Simulation summary

Compound; Case; Theory; Remark; Result
a-O0.6Ga0.4; lithium atom occupying a gallium site, averaged over sites, E_F = E_VBM, chemical potentials from bcc Li and α-Ga; r2SCAN; "the same calculation in HSE06 failed its lab check; a learned potential made the glass"; "formation energy (charge 0) 3.28 eV; formation energy (charge -1) 4.05 eV; formation energy (charge -2) 4.66 eV"
a-O0.6Al0.4; bismuth atom occupying an aluminum site, site-averaged, E_F at the VBM, relative to rhombohedral Bi and fcc Al; r2SCAN; "the same calculation in HSE06 failed its lab check; a learned potential made the glass"; "formation energy (charge +2) 5.58 eV; formation energy (charge +1) 5.53 eV; formation energy (charge 0) 5.74 eV; formation energy (charge -1) 9.75 eV"